Within HSE06, a complex of an O monovacancy and a Ca dopant on a Zr site in baddeleyite (ZrO2) (remark: the host may rearrange around Ca_Zr–v_O(+2); a lower state of Ca_Zr–v_O(+2) may be missing; the host may rearrange around Ca_Zr(0)) is found to have a binding energy of the complex for Ca_Zr^{0} + V_O^{2+} -> (Ca_Zr-V_O)^{2+} (positive = bound) of 0.86 eV. Within PBE0, a complex of a Zr dopant on a Hf site and a Sr dopant on a Hf site in ferroelectric orthorhombic HfO2 (remark: the host may rearrange around Sr_Hf–Zr_Hf(+2); the host may rearrange around Sr_Hf(+2)) is found to have a binding energy of the complex for Sr_Hf^{2+} + Zr_Hf^{0} -> (Sr_Hf-Zr_Hf)^{2+} (positive = bound) of 0.02 eV. A complex of substitutional S and substitutional O in cubic C (space group Fd-3m) was studied in HSE06 (remark: O_C–S_C(-1) has rearranged away from the named sites), where its binding energy of the complex for O_C^{-} + S_C^{0} -> (O_C-S_C)^{-} (positive = bound) equals 5.99 eV. Within HSE06, B on Si's site next to O on N's site in beta-Si3N4 (space group P63/m) is found to have a binding energy of the complex for B_Si^{-} + O_N^{+} -> (B_Si-O_N)^{0} (positive = bound) of 1.91 eV. Within PBE0, a vacancy of O next to a vacancy of Y in cubic Y2O3 (space group Ia-3) is found to have a binding energy of the complex for V_O^{2+} + V_Y^{3-} -> (V_O-V_Y)^{-} (positive = bound) of 2.84 eV, a binding energy of the complex for V_O^{+} + V_Y^{3-} -> (V_O-V_Y)^{2-} (positive = bound) of 1.53 eV and a binding energy of the complex for V_O^{0} + V_Y^{3-} -> (V_O-V_Y)^{3-} (positive = bound) of 0.29 eV. F on O's site next to a vacancy of Al in rhombohedral LaAlO3 (space group R-3c) was studied in HSE06 (remark: a level of F_O–v_Al may be missing), where its binding energy of the complex for F_O^{+} + V_Al^{3-} -> (F_O-V_Al)^{2-} (positive = bound) equals 1.16 eV. Ge on Al's site next to Hf on Al's site in wurtzite AlN (space group P63mc) was studied in PBE0, where its binding energy of the complex for Ge_Al^{+} + Hf_Al^{+} -> (Ge_Al-Hf_Al)^{2+} (positive = bound) equals -0.56 eV, its binding energy of the complex for Ge_Al^{-} + Hf_Al^{+} -> (Ge_Al-Hf_Al)^{0} (positive = bound) equals 1.16 eV, its binding energy of the complex for Ge_Al^{-} + Hf_Al^{0} -> (Ge_Al-Hf_Al)^{-} (positive = bound) equals 1.37 eV and its binding energy of the complex for Ge_Al^{-} + Hf_Al^{-} -> (Ge_Al-Hf_Al)^{2-} (positive = bound) equals 1.46 eV. Within PBE0, Sn on Ga's site next to a vacancy of Ga in β-Ga2O3 (space group C2/m) (remark: Sn_Ga–v_Ga can rearrange into a lower defect; v_Ga can rearrange into a lower defect) is found to have a binding energy of the complex for Sn_Ga^{+} + V_Ga^{-} -> (Sn_Ga-V_Ga)^{0} (positive = bound) of 0.84 eV and a binding energy of the complex for Sn_Ga^{+} + V_Ga^{3-} -> (Sn_Ga-V_Ga)^{2-} (positive = bound) of 1.54 eV. A complex of a H interstitial defect and a B dopant on a Si site in hafnon (HfSiO4) was studied in HSE06, where its binding energy of the complex for B_Si^{0} + H_i^{+} -> (B_Si-H_i)^{+} (positive = bound) equals 0.69 eV, its binding energy of the complex for B_Si^{-} + H_i^{+} -> (B_Si-H_i)^{0} (positive = bound) equals 1.25 eV and its binding energy of the complex for B_Si^{-} + H_i^{-} -> (B_Si-H_i)^{2-} (positive = bound) equals -0.79 eV. Within PBE0, a complex of a F dopant on an O site and an As dopant on a Ge site in rutile GeO2 is found to have a binding energy of the complex for As_Ge^{+} + F_O^{+} -> (As_Ge-F_O)^{2+} (positive = bound) of -0.55 eV and a binding energy of the complex for As_Ge^{-} + F_O^{+} -> (As_Ge-F_O)^{0} (positive = bound) of 1.26 eV. La on Al's site next to Y on Al's site in α-Al2O3 (space group R-3c) was studied in PBE0, where its binding energy of the complex for La_Al^{+} + Y_Al^{+} -> (La_Al-Y_Al)^{2+} (positive = bound) equals 0.37 eV, its binding energy of the complex for La_Al^{+} + Y_Al^{0} -> (La_Al-Y_Al)^{+} (positive = bound) equals 0.33 eV and its binding energy of the complex for La_Al^{0} + Y_Al^{0} -> (La_Al-Y_Al)^{0} (positive = bound) equals 0.16 eV. A complex of a Mg dopant on a Si site and a B dopant on a Si site in quartz (SiO2) (space group P3221) was studied in PBE0, where its binding energy of the complex for B_Si^{-} + Mg_Si^{-} -> (B_Si-Mg_Si)^{2-} (positive = bound) equals 0.33 eV. Be on Ga's site next to Zn on Ga's site in zinc-blende GaAs (space group F-43m) was studied in HSE06, where its binding energy of the complex for p-type limit, EF = Ev (positive = bound) equals -0.29 eV, its binding energy of the complex for EF = Ev + Eg/2 (positive = bound) equals -0.29 eV, its binding energy of the complex for n-type limit, EF = Ec (positive = bound) equals -0.29 eV and its binding energy of the complex for neutral defects (positive = bound) equals -0.29 eV. Within HSE06, a complex of a Re dopant on a Mo site and a F dopant on a S site in 2H-MoS2 (remark: the donor level of Re_Mo is probably too deep) is found to have a binding energy of the complex for F_S^{0} + Re_Mo^{+} -> (F_S-Re_Mo)^{+} (positive = bound) of 0.06 eV, a binding energy of the complex for F_S^{0} + Re_Mo^{0} -> (F_S-Re_Mo)^{0} (positive = bound) of 0.73 eV and a binding energy of the complex for F_S^{-} + Re_Mo^{0} -> (F_S-Re_Mo)^{-} (positive = bound) of 0.70 eV. Within r2SCAN, a complex of a N dopant on a C site and a Be dopant on a Si site in 4H-SiC is found to have a binding energy of the complex for Be_Si^{-} + N_C^{+} -> (Be_Si-N_C)^{0} (positive = bound) of 1.18 eV and a binding energy of the complex for Be_Si^{2-} + N_C^{+} -> (Be_Si-N_C)^{-} (positive = bound) of 1.79 eV. Within HSE06, a complex of a P dopant on a Te site and an Ag dopant on a Cd site in zincblende CdTe (remark: the host may rearrange around Ag_Cd–P_Te(0); the host may rearrange around P_Te(+1)) is found to have a binding energy of the complex for Ag_Cd^{-} + P_Te^{+} -> (Ag_Cd-P_Te)^{0} (positive = bound) of 0.57 eV. A complex of a Si dopant on a Hf site and a La dopant on a Hf site in HfZrO4 (space group Pc) (chemically ordered alloy) was studied in r2SCAN, where its binding energy of the complex for La_Hf^{-} + Si_Hf^{+} -> (La_Hf-Si_Hf)^{0} (positive = bound) equals 0.83 eV. Within HSE06, a complex of an O monovacancy and a N dopant on an O site in cassiterite (SnO2) (remark: N_O–v_O(+6) may not be converged; the host may rearrange around N_O–v_O(+6); N_O(+4) may not be converged; the host may rearrange around N_O(+4)) is found to have a binding energy of the complex for N_O^{4+} + V_O^{2+} -> (N_O-V_O)^{6+} (positive = bound) of -1.95 eV.